Computed values

glassy O-La (40 at.% La, balance O), B in an interstitial position (B_i), avg. over sites by HSE06 (remark: this method failed its lab check; a learned potential made the glass; only 1 of 4 sites gave a value) → effective correlation energy U for charge state +2 -0.59 eV
glassy O-Zr (33.3 at.% Zr, balance O), S incorporated on the Zr site (S_Zr), avg. over sites by HSE06 (remark: this method failed its lab check; a learned potential made the glass) → effective correlation energy U for charge state +1 -2.82 eV, effective correlation energy U for charge state 0 2.69 eV